At the DFT-r2SCAN level, orthorhombic intermetallic NbNiGa in No. 63 shows a unit cell volume of 334.3 Å³ and a number of atoms in the cell of 24. At the r2SCAN+rVV10 level, monoclinic CaGe<sub>2</sub>Br<sub>6</sub> in No. 12 shows a cell volume of 542.0 Å³ and a number of formula units Z of 2. According to WC, ScTiCo4 in F-43m has a conventional cell volume of 296.5 Å³, a number of atoms in the cell of 24 and a volume per atom of 12.35 Å³. According to DFT-r2SCAN, tetragonal intermetallic Au<sub>4</sub>Cu in No. 139 has a cell volume V of 163.4 Å³, a number of atoms in the cell of 10 and a volume per atom of 16.34 Å³. According to DFT-r2SCAN, CaPtCu4 in P-6m2 has a cell volume V (Z = 1) of 92.16 Å³. According to DFT-r2SCAN, hexagonal intermetallic TiCoIn in No. 189 has a unit cell volume of 141.8 Å³, a number of atoms in the cell of 9 and a volume per atom of 15.75 Å³. According to r2SCAN+rVV10, BaBe2P2 in I4/mmm has a cell volume V of 179.1 Å³, a number of atoms in the cell of 10 and a volume per atom of 17.91 Å³. According to rev-vdW-DF2, hexagonal WCrS<sub>4</sub> (tungsten chromium sulfide) in No. 187 has a conventional cell volume (Z = 1) of 102.2 Å³. At the PET-OMat-S (machine-learned potential) level, tetragonal Co<sub>3</sub>B (tricobalt boride) in No. 121 shows a volume of the conventional unit cell of 295.6 Å³, a number of formula units Z of 8 and a volume per atom of 9.239 Å³. At the SevenNet-0 (machine-learned potential) level, orthorhombic intermetallic CoCu in No. 65 shows a volume of the unit cell of 45.95 Å³, a number of atoms in the cell of 4 and a volume per atom of 11.49 Å³. At the DFT-PBEsol level, monoclinic Sc<sub>4</sub>Si<sub>5</sub>Ge<sub>3</sub> in No. 8 shows a cell volume of 402.6 Å³ and a number of formula units Z of 2. According to r2SCAN+D3(BJ), C6H18AlCl3N2 in Pnma has a unit-cell volume of 1179 Å³, a number of atoms in the cell of 120 and a volume per atom of 9.827 Å³. At the DFT-r2SCAN level, tetragonal Sr<sub>4</sub>Hf<sub>2</sub>Ta<sub>9</sub>Fe<sub>10</sub>Sb<sub>11</sub>S<sub>4</sub> in No. 119 shows a volume of the conventional unit cell (Z = 2) of 1571 Å³ and a volume per atom of 19.64 Å³. At the PET-MAD-S 1.6 (machine-learned potential) level, monoclinic Sc<sub>3</sub>Tl<sub>2</sub>InTe<sub>6</sub> (scandium thallium indium telluride) in No. 12 shows a conventional cell volume of 750.0 Å³ and a number of formula units Z of 2. At the PET-OMAD-S (machine-learned potential) level, trigonal Ga<sub>2</sub>AlSb<sub>3</sub> (gallium aluminum antimonide) in No. 156 shows a unit cell volume of 172.3 Å³, a number of formula units Z of 1 and a volume per atom of 28.72 Å³. At the r2SCAN+SOC level, Zr3V3N4 in R32 shows a conventional cell volume (hexagonal axes, Z = 3) of 360.2 Å³ and a volume per atom of 12.01 Å³. According to SevenNet-0 (machine-learned potential), dolomite CaMgC2O6 in R-3 has a volume of the conventional unit cell (hexagonal axes, 30 atoms) of 331.5 Å³. According to DFT-r2SCAN, BaAl2Si2O8 in P-3 has a unit-cell volume of 190.2 Å³, a number of formula units Z of 1 and a volume per atom of 14.63 Å³. At the DFT-r2SCAN level, monoclinic NaGdSiS<sub>4</sub> in No. 4 shows a unit cell volume (14 atoms) of 320.7 Å³. At the DFT-PBEsol level, YNiGe in P4/nmm shows a unit cell volume (6 atoms) of 107.4 Å³. According to DFT-r2SCAN, orthorhombic intermetallic Cu<sub>2</sub>In<sub>3</sub>Sn in No. 65 has a unit cell volume (Z = 2) of 255.6 Å³ and a volume per atom of 21.30 Å³. According to DFT-r2SCAN, monoclinic Sr<sub>5</sub>ZnO<sub>6</sub> (strontium zinc oxide) in No. 12 has a volume of the unit cell (24 atoms) of 385.3 Å³. According to DFT-PBEsol, trigonal AgAuO<sub>2</sub> (silver gold oxide) in No. 164 has a cell volume V (Z = 1) of 53.50 Å³. According to DFT-PBE, fcc copper has a unit cell volume (4 atoms) of 47.28 Å³. At the GAM level, monoclinic ScInO<sub>3</sub> (scandium indium oxide) in No. 10 shows a unit cell volume (10 atoms) of 205.5 Å³. According to optB88-vdW, rhombohedral CsClF<sub>6</sub> in No. 148 has a unit cell volume (hexagonal axes, 24 atoms) of 399.7 Å³ and a volume per atom of 16.65 Å³. According to DFT-HSE06, tetragonal In<sub>4</sub>GaP<sub>4</sub>As in No. 119 has a unit cell volume of 501.9 Å³ and a number of formula units Z of 2. At the DFT-PBEsol level, trigonal Ta<sub>4</sub>CN in No. 157 shows a cell volume V of 240.2 Å³ and a number of formula units Z of 3. At the DFT-PBEsol level, rhombohedral Hf<sub>2</sub>Zr<sub>2</sub>N<sub>3</sub> (hafnium zirconium nitride) in No. 160 shows a cell volume V (hexagonal axes) of 278.1 Å³, a number of atoms in the cell of 21 and a volume per atom of 13.24 Å³. According to DFT-r2SCAN, tetragonal Hf<sub>2</sub>Ge<sub>2</sub>PS in No. 129 has a unit cell volume (Z = 2) of 208.8 Å³. At the DFT-r2SCAN level, NbVO5 in Cm shows a unit cell volume of 183.5 Å³ and a number of formula units Z of 2. According to DFT-r2SCAN, orthorhombic Sc<sub>2</sub>InSe<sub>4</sub> (scandium indium selenide) in No. 63 has a conventional cell volume (28 atoms) of 666.1 Å³.